Computed values

Compound, Symmetry, Functional, Fermi-level density of states [per eV per atom]
Co-Rh-Ir compound Co2RhIr2, No. 65, r2SCAN meta-GGA, 1.01
Ca-Ir-Zn compound Ca5Ir2Zn5, No. 12, r2SCAN meta-GGA, 0.46
La-Zn-Sn compound La2Zn5Sn, No. 63, r2SCAN meta-GGA, 0.47
scandium zirconium selenide (ScZrSe2), No. 44, r2SCAN meta-GGA, 0.33
Cu3Ge, I4/mmm, r2SCAN meta-GGA, 0.26
scandium bismuth antimonide (Sc2BiSb), No. 194, r²SCAN+rVV10, 0.19
neptunium technetium germanide (Np2Tc3Ge4), No. 14, r2SCAN meta-GGA, 0.57
copper hafnium silicide (Cu2HfSi), No. 63, r2SCAN meta-GGA, 0.30